DFT results

DFT-PBEsol run on antiperovskite Ti3InN finished: unit cell volume = 71.51 Å³, number of atoms in the cell = 5
MACE-MPA-0 (machine-learned potential) run on SrAs2S4 (No. 1) finished: volume of the conventional unit cell = 191.6 Å³, number of formula units Z = 1